Simulation summary

crystal; space group; theory; result
monoclinic AlMg₃Pd₆; P2₁/m; r2SCAN; unit-cell volume (20 atoms) 303.6 Å³
trigonal AlAsIn₂N₂; P3m1; PBEsol; "volume of the unit cell 201.5 Å³; number of atoms in the cell 12"